Computed values

crystal; space group; theory; result
Ca4Pt; Pm-3m; r²SCAN; "cell volume V (Z = 1) 181.1 Å³; volume per atom 36.22 Å³"
PdPtNi2GeSi; P4mm; SG4; "cell volume V 77.27 Å³; number of atoms in the cell 6"
monoclinic YAsO3; P2_1/c, no. 14; r²SCAN; cell volume V (Z = 4) 272.2 Å³
B2 SrCd; -; MACE-MPA-0 (machine-learned potential); cell volume V (Z = 1) 67.89 Å³
hexagonal Mg4Ni2GaAl; P-6m2, no. 187; r²SCAN; "cell volume V 132.4 Å³; number of formula units Z 1"
K3YF6; P21/c; GGA-PBEsol; cell volume V (Z = 2) 368.4 Å³
rhombohedral sodium bismuthate(V) (NaBiO3); R3c, no. 161; r2SCAN+U; cell volume V (hexagonal axes, 30 atoms) 394.8 Å³
monoclinic Se2I; C2/m, no. 12; SevenNet-l3i5+D3(BJ) (machine-learned potential); "cell volume V (Z = 4) 334.3 Å³; volume per atom 27.86 Å³"
tetragonal K6InP2; I4/mcm, no. 140; r2SCAN+rVV10; cell volume V (36 atoms) 1868 Å³
triclinic CuCoCl3I; P1, no. 1; PET-OMat-S (machine-learned potential); cell volume V (Z = 1) 179.9 Å³
FeAlO4; I41md; r²SCAN; cell volume V (24 atoms) 213.9 Å³
monoclinic In2Al; C2/m, no. 12; r²SCAN; "cell volume V 277.2 Å³; number of atoms in the cell 12; volume per atom 23.10 Å³"
Al2CTe; I-42d; GGA-PBEsol; "cell volume V (16 atoms) 296.3 Å³; volume per atom 18.52 Å³"
rhombohedral Mg2BiSbO6; R-3, no. 148; r²SCAN; "cell volume V (hexagonal axes, Z = 3) 394.9 Å³; volume per atom 13.16 Å³"
monoclinic aluminium niobate; -; PET-MAD-S 1.6+D3(BJ) (machine-learned potential); "cell volume V 280.3 Å³; number of formula units Z 4; volume per atom 11.68 Å³"
tetragonal Y2PtAg; P4/mmm, no. 123; GGA-PBEsol; cell volume V (4 atoms) 86.91 Å³